GGA-PBEsol predicts that Ga3NSbAs in Cc has a unit-cell volume of 475.3 Å³ and a number of atoms in the cell of 24.
DFT-LDA gives Hf$_3$CaB$_8$ in P6/mmm a unit-cell volume of 119.9 Å³ and a number of atoms in the cell of 12.